First-principles data

[MACE-MPA-0+D3(BJ) (machine-learned potential)] NaAgCd4Ga2Se8 (space group Pm): conventional cell volume (16 atoms) = 437.7 Å³
[DFT (LDA)] NiMo (space group P4/mmm): cell volume V (2 atoms) = 24.82 Å³
[DFT-PBEsol] Hf3Si2 (space group P4/mbm): cell volume (10 atoms) = 175.6 Å³
[PET-OMAD-S (machine-learned potential)] SiSn (space group Cm): conventional cell volume = 318.1 Å³, number of formula units Z = 6